Compound	Functional	Remark	Cahill-Pohl minimum thermal conductivity at 300 K [W m⁻¹ K⁻¹]	Cahill minimum lattice thermal conductivity κ_min at high temperature [W m⁻¹ K⁻¹]	Longitudinal sound velocity v_l [km/s]	Shear sound velocity [km/s]
amorphous Ge0.3Te0.34Se0.36	r2SCAN+rVV10	a learned potential made the glass; its conductivities tend to be high	0.25	0.25	2.20	1.21
amorphous Al0.5B0.45Zr0.05O1.53	r2SCAN+rVV10	a learned potential made the glass	1.3	1.5	6.59	3.63
amorphous Zr0.73La0.21Ti0.06O1.9	r2SCAN+rVV10	a learned potential made the glass	0.99	1.1	5.66	2.90
amorphous silicon aluminum magnesium zirconium oxynitride (Al/(Si+Al+Mg+Zr) = 0.15, Mg/(Si+Al+Mg+Zr) = 0.13, Zr/(Si+Al+Mg+Zr) = 0.11, N/(N+O) = 0.45)	r2SCAN+rVV10	a learned potential made the glass	1.3	1.7	7.57	4.26
amorphous Ta0.6Ti0.4O2.3	r2SCAN+rVV10	a learned potential made the glass	0.91	1.0	4.75	2.54
amorphous Ta0.35Te0.65O2.17	r2SCAN+rVV10	a learned potential made the glass	0.63	0.66	3.40	1.93
amorphous aluminum hafnium silicon zirconium oxynitride (Hf/(Al+Hf+Si+Zr) = 0.42, Si/(Al+Hf+Si+Zr) = 0.05, Zr/(Al+Hf+Si+Zr) = 0.05, N/(N+O) = 0.33)	r2SCAN+rVV10	a learned potential made the glass	1.1	1.3	5.73	3.05
amorphous Si oxynitride with 45% N	r2SCAN+rVV10	a learned potential made the glass	1.4	1.8	8.08	4.73
amorphous silicon calcium oxynitride (Ca/(Si+Ca) = 0.32, N/(N+O) = 0.23)	r2SCAN+rVV10	a learned potential made the glass	1.1	1.3	6.28	3.46
amorphous Si0.2Sb0.28Te0.3Se0.22	r2SCAN+rVV10	a learned potential made the glass; its conductivities tend to be high	0.25	0.26	2.30	1.24
amorphous Ge0.2Te0.72Se0.08	r2SCAN+rVV10	a learned potential made the glass; its conductivities tend to be high	0.24	0.24	2.23	1.21
amorphous Si0.6La0.24B0.16O1.8	r2SCAN+rVV10	a learned potential made the glass	0.88	0.97	4.83	2.67
amorphous As0.16Te0.06Se0.78	r2SCAN+rVV10	a learned potential made the glass; its conductivities tend to be high	0.23	0.23	2.03	1.04
amorphous Ge0.08Te0.32Se0.6	r2SCAN+rVV10	a learned potential made the glass; its conductivities tend to be high	0.24	0.24	2.12	1.12
amorphous Si62Al22Ca16 oxide	r2SCAN+rVV10	a learned potential made the glass	1.1	1.3	6.06	3.53
amorphous silicon-carbon-hydrogen (19 at.% Si, 42 at.% C and 39 at.% H, 1.984 g/cc)	r2SCAN+rVV10	a learned potential made the glass	1.6	2.3	8.09	4.79
amorphous Ge0.26As0.15Se0.59	r2SCAN+rVV10	a learned potential made the glass; its conductivities tend to be high	0.27	0.28	2.29	1.25
amorphous Li2O–GeO2 (30 mol% Li2O, 70 mol% GeO2)	r2SCAN+rVV10	a learned potential made the glass	0.96	1.1	4.83	2.65
amorphous silicon magnesium oxynitride (Mg/(Si+Mg) = 0.13, N/(N+O) = 0.43)	r2SCAN+rVV10	a learned potential made the glass	1.4	1.8	7.88	4.63
a-(SiO2)0.762(CaO)0.18(Y2O3)0.058	r2SCAN+rVV10	a learned potential made the glass	1.0	1.1	5.61	3.19
amorphous Ge0.32As0.29Se0.39	r2SCAN+rVV10	a learned potential made the glass; its conductivities tend to be high	0.36	0.37	2.82	1.56
amorphous Al49P30B21 oxide	r2SCAN+rVV10	a learned potential made the glass	1.1	1.3	5.72	3.32
amorphous silicon aluminum oxynitride (Al/(Si+Al) = 0.43, N/(N+O) = 0.1)	r2SCAN+rVV10	a learned potential made the glass	1.3	1.6	7.02	4.07
amorphous Sr0.4Al0.3Si0.3O1.45	r2SCAN+rVV10	a learned potential made the glass	0.90	1.0	5.25	2.76